{"formula": "Nb4CoP", "sg": "P4/mcc", "xc": "DFT-r2SCAN", "energy above hull [meV/atom]": 74, "cohesive energy [eV/atom]": 6.09, "states at Fermi level [per eV per atom]": 0.76, "unenhanced Sommerfeld coefficient [mJ/(mol K²)]": 10.74, "density [g/cm³]": 8.18, "lab value": "density = 8.2 g/cm³ (Nb4CoSi type, X-ray density, X-ray diffraction)"}
{"formula": "Sr2Pd6AsTe", "sg": "Pmmn", "xc": "DFT-r2SCAN", "energy above hull [meV/atom]": 82, "cohesive energy [eV/atom]": 4.05, "states at Fermi level [per eV per atom]": 0.34, "unenhanced Sommerfeld coefficient [mJ/(mol K²)]": 8.1, "density [g/cm³]": 7.84, "formation energy with spin-orbit coupling [eV/atom]": -0.705}
{"formula": "RhBi4Te", "sg": "C2/c", "xc": "r2SCAN+rVV10", "energy above hull [meV/atom]": 119, "cohesive energy [eV/atom]": 3.19, "states at Fermi level [per eV per atom]": 0.40, "unenhanced Sommerfeld coefficient [mJ/(mol K²)]": 5.58, "density [g/cm³]": 10.16, "formation energy with spin-orbit coupling [eV/atom]": -0.067}
{"formula": "amorphous Hf46La39Zr15 oxide", "xc": "r2SCAN+rVV10", "remark": "a learned potential made the glass", "vibrational entropy at 300 K [k_B per atom]": 2.69, "zero-point energy [meV/atom]": 60.6}
{"formula": "Ru7Al2", "sg": "P-3m1", "case": "on the lattice of Fe7Al2", "xc": "PBEsol+DMFT", "electronic heat capacity coefficient γ [mJ/(mol K²)]": 27.279}
{"formula": "CoNb3S6", "sg": "P6322", "xc": "DFT-r2SCAN", "volume at 300 K [Å³/atom]": 17.65, "density at 300 K [g/cm³]": 4.99, "static bulk modulus [GPa]": 82, "bulk modulus at 0 K [GPa]": 80, "bulk modulus at 300 K [GPa]": 79, "heat capacity at constant pressure at 300 K [J/(mol K)]": 222, "lab value": "density = 5.14 g/cm³ (X-ray)"}
{"formula": "RuRhAl2", "sg": "P4/mmm", "xc": "DFT-r2SCAN", "entropy at 298.15 K [J/(mol K)]": 96.08}
{"formula": "TiMo2Al", "sg": "F-43m", "xc": "PBEsol+DMFT", "electronic heat capacity coefficient γ [mJ/(mol K²)]": 10.384}
{"formula": "V4Ge2C", "sg": "Pbam", "xc": "DFT-r2SCAN", "energy above hull [meV/atom]": 47, "cohesive energy [eV/atom]": 5.33, "states at Fermi level [per eV per atom]": 0.59, "unenhanced Sommerfeld coefficient [mJ/(mol K²)]": 9.66, "density [g/cm³]": 6.69}
{"formula": "RuSbO4", "sg": "I41md", "xc": "DFT-r2SCAN", "vibrational entropy (50 K) [J/(mol K)]": 3.0, "vibrational entropy (100 K) [J/(mol K)]": 18.0, "vibrational entropy (200 K) [J/(mol K)]": 58.8, "vibrational entropy (298 K) [J/(mol K)]": 97.2, "vibrational entropy (600 K) [J/(mol K)]": 184.2, "vibrational entropy (1000 K) [J/(mol K)]": 256.8}
{"formula": "Co2Al5", "xc": "DFT-r2SCAN", "volume change on forming from the elements [%]": -6.42, "heat of formation [kJ/mol]": -281.4, "energy above competing phases [kJ/mol]": -30.8, "Young's modulus [GPa]": 232, "bulk modulus [GPa]": 139, "shear modulus [GPa]": 95}
{"formula": "TiMo2Ir", "sg": "F-43m", "xc": "PBEsol+DMFT", "electronic heat capacity coefficient γ [mJ/(mol K²)]": 7.532}
{"formula": "BiIn2TeO8", "sg": "Cmmm", "xc": "DFT-r2SCAN", "energy above hull [meV/atom]": 73, "cohesive energy [eV/atom]": 4.06, "states at Fermi level [per eV per atom]": 0.11, "unenhanced Sommerfeld coefficient [mJ/(mol K²)]": 3.1, "density [g/cm³]": 7.33, "formation energy with spin-orbit coupling [eV/atom]": -1.340}
{"formula": "Er3Ru4Si12", "sg": "Cmce", "xc": "DFT-r2SCAN", "energy above hull [meV/atom]": 0.0, "states at Fermi level [per eV per atom]": 0.19, "unenhanced Sommerfeld coefficient [mJ/(mol K²)]": 8.7, "density [g/cm³]": 6.89}
{"formula": "YCuOTe", "sg": "P4/nmm", "xc": "DFT-r2SCAN", "vibrational entropy (50 K) [J/(mol K)]": 20.4, "vibrational entropy (100 K) [J/(mol K)]": 53.6, "vibrational entropy (200 K) [J/(mol K)]": 103.2, "vibrational entropy (298 K) [J/(mol K)]": 138.0, "vibrational entropy (600 K) [J/(mol K)]": 204.0, "vibrational entropy (1000 K) [J/(mol K)]": 254.0}
{"formula": "V2Mn3", "sg": "I4/mmm", "xc": "DFT-r2SCAN", "energy above hull [meV/atom]": 0.0, "cohesive energy [eV/atom]": 4.00, "states at Fermi level [per eV per atom]": 0.37, "unenhanced Sommerfeld coefficient [mJ/(mol K²)]": 4.40, "density [g/cm³]": 6.45}
{"formula": "AgIn3Bi2", "sg": "Cmcm", "xc": "r2SCAN+rVV10", "energy above hull [meV/atom]": 132, "cohesive energy [eV/atom]": 2.61, "states at Fermi level [per eV per atom]": 0.36, "unenhanced Sommerfeld coefficient [mJ/(mol K²)]": 5.04, "density [g/cm³]": 8.89, "formation energy with spin-orbit coupling [eV/atom]": 0.092}
{"formula": "GdB12", "sg": "Fm-3m", "xc": "DFT-r2SCAN", "energy above hull [meV/atom]": 14, "cohesive energy [eV/atom]": 6.28, "states at Fermi level [per eV per atom]": 0.08, "unenhanced Sommerfeld coefficient [mJ/(mol K²)]": 2.3, "density [g/cm³]": 4.50, "lab value": "density = 4.475 g/cm³ (cubic)"}
{"formula": "TaRu2In", "sg": "P4/mmm", "xc": "PBEsol+DMFT", "electronic heat capacity coefficient γ [mJ/(mol K²)]": 3.256}
{"formula": "AgZn2AlSe4", "sg": "I-42m", "xc": "DFT-r2SCAN", "vibrational entropy (50 K) [J/(mol K)]": 45.6, "vibrational entropy (100 K) [J/(mol K)]": 115.2, "vibrational entropy (200 K) [J/(mol K)]": 221.6, "vibrational entropy (298 K) [J/(mol K)]": 294.4, "vibrational entropy (600 K) [J/(mol K)]": 428.8, "vibrational entropy (1000 K) [J/(mol K)]": 529.6}
{"formula": "HfZr3O8", "sg": "P1", "xc": "DFT-r2SCAN", "isochoric heat capacity (50 K) [J/(mol K)]": 24, "isochoric heat capacity (100 K) [J/(mol K)]": 80, "isochoric heat capacity (200 K) [J/(mol K)]": 175, "isochoric heat capacity (298 K) [J/(mol K)]": 226, "isochoric heat capacity (600 K) [J/(mol K)]": 277, "isochoric heat capacity (1000 K) [J/(mol K)]": 290}
{"formula": "AuInGa2", "sg": "R3m", "xc": "DFT-r2SCAN", "energy above hull [meV/atom]": 134, "cohesive energy [eV/atom]": 2.94, "states at Fermi level [per eV per atom]": 0.32, "unenhanced Sommerfeld coefficient [mJ/(mol K²)]": 3.04, "density [g/cm³]": 8.84, "formation energy with spin-orbit coupling [eV/atom]": -0.077}
{"formula": "Rb3Pu3TaSe8", "sg": "R-3m", "xc": "r2SCAN+rVV10", "energy above hull [meV/atom]": 77, "cohesive energy [eV/atom]": 4.48, "states at Fermi level [per eV per atom]": 0.47, "unenhanced Sommerfeld coefficient [mJ/(mol K²)]": 16.5, "density [g/cm³]": 6.21, "formation energy with spin-orbit coupling [eV/atom]": -1.558}
{"formula": "Y2Sc4Si3O2", "sg": "I4/mmm", "xc": "DFT-r2SCAN", "energy above hull [meV/atom]": 23, "cohesive energy [eV/atom]": 5.74, "states at Fermi level [per eV per atom]": 0.46, "unenhanced Sommerfeld coefficient [mJ/(mol K²)]": 12.0, "density [g/cm³]": 3.84}